Calculated properties

1. TiIn2AlO6 [#146], +2% biaxial strain in the (0001) plane: WC net magnetic moment 0.07 μB/atom